Simulation summary

GaZn3Mg (space group P2_1/m, monoclinic); r2SCAN; spectral reflectance R(λ) at 450 nm: 79 %; spectral reflectance R(λ) at 550 nm: 76 %; spectral reflectance R(λ) at 633 nm: 73 %; spectral reflectance R(λ) at 650 nm: 74 %
TiZrGe (space group I4/mmm, tetragonal); PET-OMat-S (machine-learned potential); E_f: -0.74 eV per atom
film of TaGe2 on AlGaN2(0001); r2SCAN; interface energy: 2.03 J/m^2
Ga4CaO7 (space group Pmn2_1, orthorhombic); r²SCAN+SOC; hole-band spin splitting: 1 meV; energy separation of the spin-split conduction bands: 0.00 meV
BaLaPd2 (space group P21/m); r2SCAN (remark: metallic, and in good metals electrons carry most of the heat); Pugh ratio (K/G): 2.97; longitudinal sound velocity: 3.02 km/s; transverse acoustic velocity: 1.46 km/s; average acoustic velocity: 1.64 km/s; θD: 160 K; minimum lattice thermal conductivity: 0.36 W m-1 K-1
Ce2ZrO6 (space group C2/c); r2SCAN; V/N: 12.9 Å³/atom
Au5Pb (space group P6/mmm); PBEsol; V/N: 20.4 Å³/atom
Ru8Si (space group I4/mmm, tetragonal), uniaxial [110] strain of +2.4%, laterally clamped; r2SCAN (remark: doubtful); strain-induced change in total energy: 10.85 meV atom⁻¹
VGaO4 (space group I4_1/amd, tetragonal); HSE06; absorption edge at α = 10 μm⁻¹: 4.960 eV; power reflection coefficient at 589 nm: 12.59 %; index of refraction n for 589 nm light: 2.100; extinction coefficient κ (λ = 589 nm): 0.000; index of refraction n for 193 nm light: 2.198; extinction coefficient κ (λ = 193 nm): 0.856
(NH4)3Al2(PO4)3 (space group C2/c); r2SCAN; energy above the hull (EAH): 0.0 meV atom⁻¹; atomisation energy per atom: 4.60 eV per atom; mass density: 2.33 g/cc
HfScCuSe4 (space group Imma, orthorhombic); r²SCAN+SOC (remark: The undoped crystal's own electrons and holes change the coefficient by 10 μV/K or more up to 10¹⁹ per cm³ at 300 K, up to 10²⁰ at 600 K and up to 10²⁰ at 900 K, and the second set's often at heavier doping and lower temperature too. Those values, of which some even have their sign reversed, hang on the gap, and on giving electrons and holes the same relaxation time. r2SCAN usually makes a gap too narrow. HSE06 gives these bands a gap of 0.47 eV); undoped c-axis Seebeck coefficient at 300 K: -19 μV/K; undoped c-axis Seebeck coefficient at 600 K: 9 μV/K; undoped c-axis Seebeck coefficient at 900 K: 27 μV/K
SrTl3Cs3Br8 (space group R-3m, rhombohedral); r²SCAN+rVV10; electron effective mass mn* (density of states): 0.56 m_0; 300 K effective density of conduction-band states NC: 1e+19 cm^-3; energy separation to the next conduction band: 0.36 eV; hole effective mass: 1.8 m_0; m*_DOS,h: 3.7 m_0; VB effective density of states at 300 K: 1.8e+20 cm^-3
C3H8ON2 (space group Fdd2, orthorhombic); r²SCAN+rVV10; electron effective mass mn* (density of states): 0.93 m_0; 300 K effective density of conduction-band states NC: 2.3e+19 cm^-3; energy separation to the next conduction band: 0.65 eV; hole effective mass: 2.7 m_0; m*_DOS,h: 5.1 m_0; VB effective density of states at 300 K: 2.9e+20 cm^-3
Cs2BaIn2Br6 (space group C2/m); r²SCAN+rVV10; EFG Vzz (Cs): -2.88 ×10²¹ V/m²; asymmetry parameter η of the Cs EFG tensor: 0.65; Cs quadrupolar coupling magnitude: 0.238 MHz; maximum cesium nuclear quadrupole resonance (NQR) frequency: 0.049 MHz; EFG Vzz (Ba): -5.58 ×10²¹ V/m²; asymmetry parameter η of the Ba EFG tensor: 0.04
Al3Pd3Mg (space group R-3m, rhombohedral); r2SCAN; Re(ε) at 633 nm: -11; imaginary relative permittivity (2nk) at 633 nm: 4.0
Mg4KAs3 (space group R-3m, rhombohedral); r²SCAN+rVV10 shifted to the HSE06 gap; calculated onset–gap separation (E_onset − E_gap): 0.40 eV; optical absorption edge at 10 μm⁻¹ (direct transitions only): 3.07 eV; direct contribution to the absorption coefficient at 589 nm: 1.4 per μm; maximum theoretical PV efficiency for a 0.5-micrometer-thick absorber (direct absorption only): 21.5 %